According to r2SCAN, Sr2Rh3CuSb4 (P-4m2) has a N_4d(E_F) of Sr in states/(eV·Sr atom) of 0.35, a N_4d(E_F) of Rh in states/(eV·Rh atom) of 0.60, a N_3d(E_F) of Cu in states/(eV·Cu atom) of 0.14, a N_5s(E_F) of Sb in states/(eV·Sb atom) of 0.051 and a N_5p(E_F) of Sb in states/(eV·Sb atom) of 0.41.
At the r²SCAN+rVV10 level, SeSnY2 (I41/amd, #141) shows a bulk modulus B of 68 GPa.
According to r²SCAN with HSE06 band edges, Mg_{Ga} in CuGaMg2Se4 (I-42m, #121) (remark: further charges may be stable) has an unpaired-electron count n_unp at a net charge of 0 of 1 and an unpaired-electron count n_unp at a net charge of -1 of 0.00.
According to r²SCAN with HSE06 band edges, Ni_{As} in As2O6Sr (P-31m, #162) has a zero-phonon line for electron capture in charge state 0 of 3.59 eV, a relaxation energy for electron capture in charge state 0 of 0.86 eV, a mean energy of the phonons coupled to electron capture by a center of charge 0 of 62 meV, a lower bound on the HR factor for electron capture at charge 0 of 13.9, a classical electron capture barrier ΔE_b (initial charge 0) of 2.17 eV and an emission peak energy for radiative electron capture in charge state 0 of 2.73 eV.
According to r2SCAN, the (10-1) surface of YP3O9 (P21/m) (ending in 2 O over 2 O (out of P2O2), O, 2 P (out of P2O2), PO, 2 O and 2 O) has a change in distance of the outermost O atoms from the slab midplane on relaxation of 0.15 Å.
At the r2SCAN level, BaFeN4Pu2 (Cmcm, #63) shows an average Bader charge of Ba of 1.37 e, an average Bader charge of Fe of 1.13 e, an average Bader charge of Pu of 1.95 e and an average Bader charge of N of -1.60 e.
According to PBEsol, LaNiGa3 (I4mm) (+0.75% uniaxial strain along [001]) has a volume per atom of 18.3 A^3/atom.
According to PBEsol, polonium dioxide (Fm-3m, #225) ((001) biaxial strain, ε = +3%) has a lowest zone-center optical phonon frequency (negative if imaginary) of 30.71 cm^-1.
At the r²SCAN+U level, cobalt orthosilicate (Pnma, #62) shows an electron band mass of 11.00 m₀.
According to r²SCAN+U, CoO6PbPu (P-31c, #163) has an energy above the convex hull of 178 meV/atom and a calculated density of 8.03 g cm⁻³.
At the r²SCANh level, CdMgSTe (P3m1, #156) shows a volume per atom of 29.0 A^3/atom.
At the r2SCAN level, a (201)-oriented surface of strontium sulfate (Cmcm, #63) shows a γ_surf of 0.49 J/m².
At the r2SCAN level, a dilute solid solution of aluminum in NiAs-type rhodium monotelluride (remark: it replaces Te; with a chemical potential of -0.73 eV for the replaced atom) shows a ΔH_sol (elemental solute reference) of -1.48 eV.
According to r2SCAN, Ca3Ga2P4 (C2/c, #15) has a G-modulus of 37 GPa and a Young's modulus of 92 GPa.
At the r2SCAN level, Er2Ni12As7 (P-6) shows an unscreened intraband plasma energy of 1.97 eV, a smallest eigenvalue of the unscreened plasma frequency tensor of 1.29 eV, a lowest plasmon frequency of 19.03 eV, an α_s (opaque sample) of 45 %, a luminous transmittance T_lum for a 10 nm thin film of 33 % and a hyperbolic bandwidth of 0.00 eV.
According to PBEsol, PdPt3Te4 (C2/m) has a volume per atom of 21.3 A^3/atom.
According to r²SCAN+DMFT at 600 K with a fixed double counting, paramagnetic, FeGa6La (P4/mmm, #123) (double counting: fixed, bands: r2scan, kelvin: 600) has an energy gap from paramagnetic DMFT of 0.0 eV and a largest screened local moment along one axis from paramagnetic DMFT of 1.59 Bohr magnetons.
At the r2SCAN level, CuRbS4Tb2 (Cmcm, #63) (remark: 4f levels left out) shows an energy above the convex hull of 0.0 meV/atom and a calculated density of 5.24 g cm⁻³.
According to r²SCAN+rVV10 with HSE06 band edges, C2/m TaSb2(10-1) on Pnma MoO3(100) (remark: this method failed a lab check: a barrier's change between two metals on one substrate) has an n-SBH of 0.29 eV and a p-SBH of 2.92 eV.
At the HSE06 level, N_{i} in Al3N4Y (Cm, #8) shows a (3+/2+) defect level above the top of the valence band of 0.67 eV, a (3+/2+) defect level below the bottom of the conduction band of 3.07 eV, an acceptor ionization energy (0/1−) of 1.97 eV, a (0/1−) defect level below the bottom of the conduction band of 1.77 eV, a (1−/3−) defect level above the top of the valence band of 3.53 eV and a (1−/3−) defect level below the bottom of the conduction band of 0.21 eV.
At the TASK level, Al3N4Ti (Pm-3m, #221) (constrained to the Al3InN4 lattice) shows a net magnetization of 0.07 Bohr magnetons per atom.
According to r²SCAN+rVV10, Ag3CeCl7 (Cm, #8) has an energy above the convex hull of 61 meV/atom, a cohesion energy of 3.46 eV per atom and a calculated density of 4.11 g cm⁻³.
According to r²SCAN+rVV10, TaTe4Ti (C2/m, #12) has a titanium 3d occupation number per atom of 2.9, a band center ε_3d − E_F of occupied Ti states of -2.34 eV, a tantalum 5d occupation number per atom of 4.0, a band center ε_5d − E_F of occupied Ta states of -2.97 eV, a tellurium 5s occupation number per atom of 1.8 and a band center ε_5s − E_F of occupied Te states of -11.54 eV.
At the r2SCAN level, LaRhSn (P-62m) shows a resistivity temperature coefficient α at 300 K of 0.35 % per K, a volume resistivity at 77 K of 23 μΩ cm, a lowest 8 nm nanowire resistivity among the three axes at 300 K of 110 μΩ cm, a current-weighted MFP at 300 K of 2.3 nm, a Drude relaxation time at 300 K of 5.7 fs and an electronic heat conductivity λ_e at 300 K by the Wiedemann–Franz–Lorenz law of 6.3 W/(m K).
At the r²SCAN+rVV10 level, As6Ba3Pa2Pu (C2/m, #12) shows a mean Ba Bader volume of 28.3 Å^3, a mean Pa Bader volume of 22.2 Å^3, a mean Pu Bader volume of 23.1 Å^3 and a mean As Bader volume of 34.4 Å^3.
According to r²SCAN shifted to the HSE06 gap + spin-orbit coupling, cubic lead zirconate (Pm-3m, #221) has a n(0) of 2.46, an ion-clamped dielectric constant of 6.07, an index of refraction at 589 nm of 2.60, a constringence of 13, a photon energy at which the direct absorption coefficient reaches 1 μm⁻¹ of 3.09 eV and a calculated absorption onset relative to the band gap of 0.00 eV. When PbZrO3 (Pbam) is measured, the refractive index is 2.16 (at 589 nm, least principal value) and the electronic permittivity is 4.8.
At the r²SCAN+rVV10 level, Br5Cs4Tl (I4, #79) shows a cesium 5p occupation number per atom of 6.0, a barycentre of the filled part of the Cs 5p band referenced to the valence band edge E_v of -6.89 eV, a thallium 6s occupation number per atom of 2.0, a barycentre of the filled part of the Tl 6s band referenced to the valence band edge E_v of -3.35 eV, a thallium 6p occupation number per atom of 0.8 and a bromine 4p occupation number per atom of 5.7.
According to r²SCAN+U, GaO7Sr3W (I4mm, #107) has a G-modulus of 70 GPa and a Young's modulus of 179 GPa.
At the r2SCAN level, HfPd4ScSi2 (Amm2, #38) shows an elastic constant C44 of 80.5 GPa, an elastic constant C55 of 61.9 GPa and an elastic constant C66 of 92.6 GPa.
According to HSE06 + spin-orbit coupling, BaP10Si7 (P1, #1) has a thermopower S (undoped, T = 900 K) of -590 uV/K.
According to r2SCAN, Pt6SnZr (P4/mmm, #123) has a bulk modulus B of 226 GPa.
According to r²SCAN+U, F6Rb3V (C2/m, #12) has a net magnetization of 0.20 Bohr magnetons per atom.